DFT results

At the HSE12 level, BiNaTe<sub>2</sub> (R-3m, no. 166) shows a cell volume V (hexagonal axes, Z = 3) of 392.6 Å³. At the vdW-DF2 level, Au<sub>3</sub>C<sub>6</sub>LiNa<sub>2</sub> (R32, no. 155) shows a unit cell volume (hexagonal axes, Z = 3) of 731.6 Å³. According to PET-MAD-S 1.6 (machine-learned potential), AgCl<sub>3</sub>Mg (R-3, no. 148) has a unit-cell volume (hexagonal axes) of 670.3 Å³ and a number of atoms in the cell of 30. According to PET-MAD-S 1.6 (machine-learned potential), OSSr<sub>2</sub> (R-3m, no. 166) has a volume of the conventional unit cell (hexagonal axes) of 263.2 Å³ and a number of atoms in the cell of 12. At the r2SCAN+rVV10 level, UCl3·7H2O (P-1, triclinic) shows a conventional cell volume (Z = 2) of 524.0 Å³ and a volume per atom of 10.48 Å³. At the r2SCAN+rVV10 level, MoS<sub>8</sub>Ta<sub>2</sub>W (Pmm2, no. 25) shows a volume of the conventional unit cell of 226.2 Å³, a number of formula units Z of 1 and a volume per atom of 18.85 Å³. At the r2SCAN level, BaO<sub>3</sub>Ru (P6<sub>3</sub>mc, no. 186) shows a unit-cell volume (10 atoms) of 145.5 Å³. At the PBEsol level, CoNi2Ge3 (P4/mmm) shows a cell volume (6 atoms) of 73.89 Å³.